Calculated properties

- LaCoC₂ in Amm2: r²SCAN+rVV10 unit-cell volume (8 atoms) 107.9 Å³, volume per atom 13.49 Å³
- Ni₂₉Ir₂O₃₂ in Cm: r²SCAN+U volume of the conventional unit cell (Z = 2) 1182 Å³
- Sc₂Ni₃Si in P6₃/mmc: DFT-r2SCAN unit-cell volume (12 atoms) 163.4 Å³, volume per atom 13.62 Å³
- KSrBi in Pnma: r²SCAN+rVV10 volume of the conventional unit cell (12 atoms) 492.4 Å³
- PbGe₂Te₃ in Cm: DFT-HSE06 cell volume 368.4 Å³, number of atoms in the cell 12, volume per atom 30.70 Å³
- CaPd₁₀P₃ in Fm3̄m: DFT-r2SCAN volume of the conventional unit cell (Z = 8) 1768 Å³
- La₂GeP₂O₂ in P4̄m2: r²SCANh unit cell volume (7 atoms) 138.7 Å³
- RbNb₄O₁₀ in P1̄: DFT-r2SCAN unit cell volume 512.7 Å³, number of formula units Z 2, volume per atom 17.09 Å³
- Ra₂GeO₄ in I4/mmm: DFT-HSE06 unit cell volume 221.7 Å³, number of formula units Z 2
- rock-salt tin telluride: DFT-PBE unit-cell volume (Z = 4) 261.7 Å³, volume per atom 32.72 Å³
- Nb₃Hg₂ in I4/mmm: r²SCAN+SOC cell volume (10 atoms) 190.1 Å³
- BiPd in P63/mmc: DFT-PBE volume of the conventional unit cell 92.90 Å³, number of formula units Z 2
- spinel sodium tungstate: PBE0 volume of the conventional unit cell 764.4 Å³, number of formula units Z 8, volume per atom 13.65 Å³
- Ti₂ReZn in Fm3̄m: DFT-r2SCAN unit-cell volume 241.6 Å³, number of atoms in the cell 16, volume per atom 15.10 Å³
- Zr₂NbRh₂ in Immm: BEEF-vdW conventional cell volume (Z = 2) 192.3 Å³
- Sr₆PbO₈ in Fm3̄m: DFT-PBEsol cell volume 1044 Å³, number of atoms in the cell 60, volume per atom 17.40 Å³
- LiBaAs in P6̄m2: rev-vdW-DF2 cell volume (Z = 1) 81.43 Å³, volume per atom 27.14 Å³
- AuNiPdSn in P3m1: DFT (LDA) volume of the conventional unit cell (4 atoms) 68.62 Å³, volume per atom 17.16 Å³
- Ti in Fm-3m: EAM (force field) volume of the unit cell 71.69 Å³, number of atoms in the cell 4
- B2 TiAu in Pm3̄m: DFT-PBE cell volume V (Z = 1) 35.12 Å³
- LiHgSeI in R3m: PBEsol+D3 unit cell volume (hexagonal axes) 346.2 Å³, number of atoms in the cell 12, volume per atom 28.85 Å³
- TiTaO₄ in Cmmm: DFT-PBE conventional cell volume (Z = 2) 137.5 Å³
- Mg3ZrSc2Pd6 in Immm: DFT-HSE06 volume of the conventional unit cell (Z = 2) 411.0 Å³
- MgCd₂ZnTe₄ in R3m: SCAN+rVV10 unit-cell volume (hexagonal axes) 778.9 Å³, number of formula units Z 3
- CsMg₂Zn₂As₃ in Pmmm: DFT-PBEsol cell volume 194.6 Å³, number of atoms in the cell 8, volume per atom 24.33 Å³
- Ba₄BiSbO in I4mm: r²SCAN+rVV10 volume of the unit cell (14 atoms) 513.0 Å³
- molybdenum pentafluoride in C2/m: r²SCAN+rVV10 unit cell volume (Z = 8) 639.4 Å³, volume per atom 13.32 Å³
- TaCrN2 in P-3m1: DFT-PBE unit cell volume (4 atoms) 39.18 Å³, volume per atom 9.795 Å³
- Cs4Na4Tl4BiSb3 in R3m: DFT-r2SCAN unit-cell volume (hexagonal axes) 1930 Å³, number of atoms in the cell 48
- LiCAF in P312: DFT-HSE06 unit cell volume (9 atoms) 102.1 Å³, volume per atom 11.35 Å³
- In4GaAsSb4 in R3m: PET-OMAD-S (machine-learned potential) conventional cell volume (hexagonal axes) 963.1 Å³, number of formula units Z 3, volume per atom 32.10 Å³
- NdAlGe in I4₁md: BLYP cell volume V 283.1 Å³, number of atoms in the cell 12, volume per atom 23.59 Å³